PBEsol gives CrTeO₆ [P4mm] a volume of the unit cell (8 atoms) of 103.1 Å³.
PBEsol predicts that In₄GaNAs₄ [I4̄] has a volume of the unit cell (20 atoms) of 479.2 Å³ and a volume per atom of 23.96 Å³.
HSEsol gives the cesium lithium zinc telluride CsLiZnTe₂ [I4̄m2] a volume of the unit cell of 303.6 Å³, a number of atoms in the cell of 10 and a volume per atom of 30.36 Å³.
PBE+U gives CoVO₂F₄ [P3₁] a volume of the unit cell (24 atoms) of 323.8 Å³.
r²SCAN gives Na2ZnO2 [P21/c] a volume of the unit cell (Z = 4) of 258.8 Å³.
r²SCAN gives alpha-NdB₃O₆ a volume of the unit cell (40 atoms) of 406.4 Å³.
LDA predicts that the cesium zinc cobalt hydride CsZnCoH₆ [P312] has a volume of the unit cell of 101.8 Å³ and a number of atoms in the cell of 9.
vdW-DF-cx gives the neodymium telluride NdTe₂ [P4/nmm] a volume of the unit cell (6 atoms) of 179.6 Å³.
r²SCAN gives CaAgCuCl4 [P21] a volume of the unit cell (28 atoms) of 673.7 Å³.
PBE gives the cesium thallium gallium chloride Cs₂TlGaCl₆ [Fm3̄m] a volume of the unit cell (Z = 4) of 1332 Å³.
HSE06 predicts that intermetallic Fe₂CoPt₂Ni [P4mm] (remark: doubtful: the cell isn't fully relaxed) has a volume of the unit cell of 80.24 Å³ and a number of formula units Z of 1.
TM gives the magnesium ruthenium phosphide Mg₂Ru₂P [P4/mbm] a volume of the unit cell (Z = 2) of 155.3 Å³ and a volume per atom of 15.53 Å³.
PET-MAD-S 1.6 (machine-learned potential) gives white tin (Sn) a volume of the unit cell (4 atoms) of 110.3 Å³ and a volume per atom of 27.58 Å³.
PBEsol gives intermetallic Ir₃Au₂ [R3̄m] a volume of the unit cell (hexagonal axes, Z = 3) of 227.3 Å³.
HSE06 gives Ag₁₆In₇B₈AsS₃₂ [I4̄] a volume of the unit cell of 2600 Å³ and a number of atoms in the cell of 128.
LDA gives the cadmium mercury zinc sulfide Cd₃Hg₂ZnS₆ [P3m1] a volume of the unit cell (12 atoms) of 280.7 Å³.
PBEsol gives Ti₃Si₅Ge [C2] a volume of the unit cell of 253.6 Å³ and a number of formula units Z of 2.
optB86b-vdW gives rock-salt YbP a volume of the unit cell of 173.0 Å³ and a number of formula units Z of 4.
r2SCAN+U+rVV10 gives the yttrium iron bromide YFe₂Br₈ [Cm] a volume of the unit cell (Z = 2) of 699.4 Å³ and a volume per atom of 31.79 Å³.
PET-OMAD-S (machine-learned potential) gives Cd4SeTe3 [Cm] a volume of the unit cell of 522.5 Å³ and a number of formula units Z of 2.
r2SCAN+rVV10 gives YAu₄P₂F [Pm] a volume of the unit cell (72 atoms) of 1297 Å³.
r²SCAN gives Cd₂MgZnS₃Te [Pm] a volume of the unit cell of 203.7 Å³ and a number of formula units Z of 1.
r2SCAN+U+rVV10 predicts that MnH₃P₂O₈ [P1̄] has a volume of the unit cell of 155.7 Å³ and a number of atoms in the cell of 14.
r²SCAN gives Nb₂MnCo₂NiSb₃ [Imm2] a volume of the unit cell (Z = 2) of 313.2 Å³.